Computed values

| crystal | space group | method | calculated E_gap [eV] |
|---|---|---|---|
| ClCoIO2Sr2 | I4mm, #107 | OFR2 | 0.00 |